Simulation summary

Formula	Space group	Functional	Result
monoclinic K₂EuSiSe₅	P2₁/c, #14	r2SCAN+rVV10	on-site magnetic moment m_Eu 6.83 μ_B
cubic Fe₅Al₃	Im-3m, #229	DFT (r2SCAN)	on-site magnetic moment m_Al -0.10 μ_B